{"formula": "trigonal V4Ta2O9", "sg": "P3c1", "xc": "Boltzmann equation in r2SCAN+U", "coherence fraction κC/κL at 300 K (r2SCAN+U, BTE) [%]": 2.60, "average frequency-normalised phonon broadening at 300 K from r2SCAN+U Boltzmann transport calculations [%]": 1.25}
{"formula": "Mg3NiO4", "sg": "Pm-3m", "xc": "Boltzmann equation in r2SCAN+U", "coherence fraction κC/κL at 300 K (r2SCAN+U, BTE) [%]": 1.64, "mode-averaged phonon linewidth normalized by frequency at 300 K in r2SCAN with a Hubbard U correction [%]": 0.9}
{"formula": "monoclinic Mo3VFeMgO14", "sg": "P21", "xc": "Boltzmann equation in r2SCAN+U", "coherence fraction κC/κL at 300 K (r2SCAN+U, BTE) [%]": 52.94, "average frequency-normalised phonon broadening at 300 K from r2SCAN+U Boltzmann transport calculations [%]": 5.25}
{"formula": "monoclinic Cr2CoMgBa2F14", "sg": "C2/c", "xc": "Boltzmann equation in r2SCAN+U", "coherence fraction κC/κL at 300 K (r2SCAN+U, BTE) [%]": 54.28, "mode-averaged phonon linewidth normalized by frequency at 300 K in r2SCAN with a Hubbard U correction [%]": 7.1}